r²SCAN gives SrMgNiH4 (P213) an isochoric molar heat capacity at 50 K of 22.4 J/(mol K), an isochoric molar heat capacity at 100 K of 48.3 J/(mol K), an isochoric molar heat capacity at 200 K of 79.8 J/(mol K), an isochoric molar heat capacity at 298 K of 101.5 J/(mol K), an isochoric molar heat capacity at 600 K of 138.6 J/(mol K) and an isochoric molar heat capacity at 1000 K of 158.2 J/(mol K).

r²SCAN predicts that ScCoAl5 (P4/mmm) has an entropy of lattice vibrations at 50 K of 4.2 J/(mol K), an entropy of lattice vibrations at 100 K of 30.1 J/(mol K), an entropy of lattice vibrations at 200 K of 99.4 J/(mol K), an entropy of lattice vibrations at 298 K of 156.1 J/(mol K), an entropy of lattice vibrations at 600 K of 269.5 J/(mol K) and an entropy of lattice vibrations at 1000 K of 357.0 J/(mol K).